Calculated properties

According to PBE+D3(BJ), beta-gallium monoselenide in P6<sub>3</sub>/mmc, No. 194 has a unit cell volume (8 atoms) of 195.4 Å³ and a volume per atom of 24.43 Å³. At the WC level, trigonal PdAg<sub>2</sub>F<sub>6</sub> (palladium silver fluoride) in P-31m, No. 162 shows a unit cell volume of 126.4 Å³ and a number of atoms in the cell of 9. At the HISS level, tetragonal Al<sub>2</sub>GeS in I-42d, No. 122 shows a unit cell volume of 347.4 Å³, a number of atoms in the cell of 16 and a volume per atom of 21.71 Å³. At the r²SCAN level, cubic Rb<sub>2</sub>MnFeC<sub>6</sub>N<sub>6</sub> in Fm-3m, No. 225 shows a volume of the unit cell of 998.7 Å³ and a number of formula units Z of 4. According to HSE, rhombohedral Co-Pt-Al compound Co<sub>2</sub>PtAl<sub>4</sub> in R-3m, No. 166 has a unit-cell volume (hexagonal axes, Z = 3) of 278.6 Å³. According to LDA, tetragonal ordered Mg<sub>0.5</sub>Zn<sub>0.5</sub>KHF<sub>2</sub> in I4/mmm, No. 139 has a unit-cell volume of 246.6 Å³ and a number of atoms in the cell of 20. According to GGA-PBEsol, monoclinic In<sub>3</sub>AsSb<sub>2</sub> in C2/m, No. 12 has a unit cell volume of 626.6 Å³, a number of formula units Z of 4 and a volume per atom of 26.11 Å³. At the revM06 level, Sr2SiGeH12 in R-3m shows a unit-cell volume (hexagonal axes) of 494.4 Å³ and a number of formula units Z of 3. At the RPBE level, orpiment (As2S3) in P21/c shows a conventional cell volume (20 atoms) of 784.2 Å³. According to SevenNet-0+D3(BJ) (machine-learned potential), hexagonal ordered Ge<sub>0.5</sub>Si<sub>0.5</sub>O<sub>2</sub> in P6<sub>3</sub>mc, No. 186 has a volume of the conventional unit cell (12 atoms) of 228.1 Å³ and a volume per atom of 19.01 Å³. At the r²SCAN level, tetragonal Ti-V-Ga compound Ti<sub>4</sub>VGa<sub>3</sub> in I4/mmm, No. 139 shows a cell volume of 245.3 Å³, a number of formula units Z of 2 and a volume per atom of 15.33 Å³. At the PET-OMAD-S (machine-learned potential) level, cubic Mg<sub>3</sub>CTe in Pm-3m, No. 221 shows a unit-cell volume of 88.89 Å³ and a number of atoms in the cell of 5. At the LDA level, hexagonal WMoS<sub>2</sub>Te<sub>2</sub> in P-6m2, No. 187 shows a conventional cell volume of 120.2 Å³, a number of formula units Z of 1 and a volume per atom of 20.04 Å³. At the r2SCAN+rVV10 level, orthorhombic MgP<sub>4</sub>Te in Pmn2<sub>1</sub>, No. 31 shows a unit-cell volume of 1088 Å³ and a number of formula units Z of 8. At the LDA level, tetragonal cuprous aluminum tetrabromide (CuAlBr<sub>4</sub>) in I-4, No. 82 shows a volume of the conventional unit cell (12 atoms) of 317.6 Å³ and a volume per atom of 26.47 Å³. According to PET-OMAD-S+D3(BJ) (machine-learned potential), BaSrTi2O6 in Fm-3m has a cell volume (40 atoms) of 477.1 Å³. According to r2SCAN+rVV10, tetragonal potassium hexachlorohafnate(IV) (K<sub>2</sub>HfCl<sub>6</sub>) in I4/m, No. 87 has a unit cell volume (18 atoms) of 484.9 Å³. At the r²SCAN level, rhombohedral InGa<sub>2</sub>Al<sub>2</sub>Sb<sub>5</sub> (indium gallium aluminum antimonide) in R3m, No. 160 shows a volume of the conventional unit cell (hexagonal axes) of 911.4 Å³, a number of formula units Z of 3 and a volume per atom of 30.38 Å³. According to PET-OMAD-S (machine-learned potential), monoclinic In<sub>2</sub>AlPAs<sub>2</sub> in Cm, No. 8 has a unit cell volume (12 atoms) of 304.3 Å³ and a volume per atom of 25.35 Å³. At the r²SCAN level, trigonal Rb<sub>2</sub>KTa<sub>2</sub>NbO<sub>9</sub> in P3m1, No. 156 shows a volume of the unit cell of 197.8 Å³ and a number of formula units Z of 1. At the r²SCAN level, triclinic LaFeReO<sub>6</sub> (lanthanum iron rhenium oxide) in P1, No. 1 shows a unit cell volume of 114.8 Å³ and a number of atoms in the cell of 9. At the r²SCAN level, orthorhombic Al<sub>2</sub>Ga<sub>2</sub>N<sub>2</sub>AsSb in Pmm2, No. 25 shows a cell volume V of 143.7 Å³ and a number of atoms in the cell of 8. At the GGA-PBE level, tetragonal LaRhGe<sub>3</sub> (lanthanum rhodium germanide) in I4mm, No. 107 shows a unit cell volume (Z = 2) of 206.0 Å³. According to r²SCAN, Ac2NiCoO6 in R-3 has a volume of the unit cell (hexagonal axes, Z = 3) of 356.4 Å³. According to r2SCAN+rVV10, MgBe3Te4 in P21 has a cell volume V (Z = 2) of 399.7 Å³. According to CHGNet 0.3.0 (machine-learned potential), orthorhombic LaCoO<sub>2</sub>Se in Pmm2, No. 25 (remark: doubtful: it relaxed to a cell whose proportions differ from the given one's by over 8%) has a unit cell volume (Z = 1) of 85.79 Å³. According to HSE, rhombohedral ordered Ge<sub>0.4</sub>Sn<sub>0.6</sub> in R3m, No. 160 has a cell volume V (hexagonal axes, 30 atoms) of 900.8 Å³. According to HSE06+D3, InPSe2S2 in P1 has a cell volume (6 atoms) of 148.5 Å³ and a volume per atom of 24.75 Å³. According to BLYP, tetragonal Pb<sub>3</sub>HgSe<sub>4</sub> (lead mercury selenide) in P4/mmm, No. 123 has a conventional cell volume of 250.0 Å³, a number of atoms in the cell of 8 and a volume per atom of 31.24 Å³. According to GGA-PBEsol, cubic ordered Mg<sub>0.5</sub>Zn<sub>0.5</sub>Al<sub>2</sub>O<sub>4</sub> in F-43m, No. 216 has a conventional cell volume (56 atoms) of 531.7 Å³. According to PBE+D3, cubic Nb-Rh compound NbRh<sub>3</sub> in Pm-3m, No. 221 has a cell volume (4 atoms) of 57.20 Å³. At the r²SCAN level, Fe5Ir3 in Cmmm shows a unit cell volume of 211.2 Å³ and a number of atoms in the cell of 16.